BiMg3Al5Te9 in No. 6 was studied in r2SCAN+rVV10, where its net moment equals 0.00 μB/formula unit. CdMnV2O7 in No. 5 was studied in r2SCAN+U, where its net moment per formula unit equals 0.00 μB. Ba3PtHg in No. 107 was studied in r2SCAN, where its net moment equals 0.00 μB/formula unit. Within r2SCAN, CoNi2Be3 in P63/mmc is found to have a magnetic moment per formula unit of 0.00 μB. FeCN4H7S in No. 2 was studied in r2SCAN+rVV10, where its net moment equals 0.00 μB/formula unit. PbCaVO4 in No. 107 was studied in LDA (remark: another spin order may be lower), where its magnetic moment equals 0.82 μB/formula unit. β-tin monosulfide was studied in r2SCAN+rVV10, where its M_tot equals 0.00 μB per formula unit. Within r2SCANh, Ba15MoP48 in P1 (remark: the magnetic order is undecided) is found to have a net moment of 2.00 μB/formula unit.